DFT results

At the r2SCAN+rVV10 level, IrIn6Sb2 (space group P-62m, no. 189) shows a plasma energy of 4.34 eV, a Fermi velocity v_F (rms) of 7.30 ×10⁵ m/s, a resistivity–mean free path product (ρλ) of 19.9 ×10⁻¹⁶ Ω m², a plasma frequency along the direction where it is lowest of 4.28 eV, a Drude plasma energy (maximum over directions) of 4.47 eV and a ρ_0λ along the best axis of 18.8 ×10⁻¹⁶ Ω m².
According to r2SCAN+rVV10, ZrSn2F8 (space group C2/m, no. 12) has an exfoliation energy E_exf with the layer frozen at its bulk geometry of 42.9 meV Å⁻², a center-to-center distance between adjacent layers in the bulk of 5.17 Å and a shortest distance between atoms in adjacent layers of 2.84 Å.
At the DFT (r2SCAN) level, Ca2Pd3AgAs4 (space group P-4m2, no. 115) shows a heat of formation of -0.70 eV/atom.
According to DFT (r2SCAN), LaHf2CuP4 (space group Cmcm) has a cell volume per atom of 19.6 Å³ per atom.
According to DFT (r2SCAN), LaIrCd (space group Cmcm, no. 63) has a cell volume per atom of 24.1 Å³ per atom.
At the PET-MAD-S 1.6 (machine-learned potential) level, SrLa3Al8 (space group P3m1, no. 156) shows a bulk modulus K of 52 GPa.
At the DFT-PBEsol level, Ba2SrTi3O9 (space group Amm2, no. 38) shows an effective mass of electrons of 0.66 m0.
According to r2SCAN with HSE06 band edges, a Pd vacancy in Rb3PdH5 (space group P4/mbm, no. 127) has a ZPL position for electron capture by a center of charge +2 of 1.92 eV, a relaxation energy for electron capture in charge state +2 of 1.00 eV, a peak emission energy E_em for electron capture at charge +2 (if radiative) of 0.92 eV and a luminescence band width at room temperature for capture of an electron by the defect with charge +2 of 0.66 eV.
According to DFT (r2SCAN), TiCoIrGa (space group F-43m, no. 216) has a DOS(E_F) (with SOC) of 0.30 per eV per atom.
At the DFT (r2SCAN) level, TmIr2P2 (space group P4/nmm, no. 129) shows a phonon-limited resistivity at room temperature along the most conductive direction (r2SCAN) of 36.05 micro-ohm cm.
According to r2SCAN+SOC, electrons in Rb2PtH4 (space group P42/mnm) has a Seebeck coefficient (1e+18 cm⁻³ doping, 900 K) of -757 μV/K, a Seebeck coefficient (1e+19 cm⁻³ doping, 900 K) of -559 μV/K, a Seebeck coefficient (1e+20 cm⁻³ doping, 900 K) of -362 μV/K and a Seebeck coefficient (1e+21 cm⁻³ doping, 900 K) of -170 μV/K.
At the DFT (r2SCAN) level, Sr7Ru4O19 (space group C2/m, no. 12) shows a net spin moment of 0.00 μB per atom.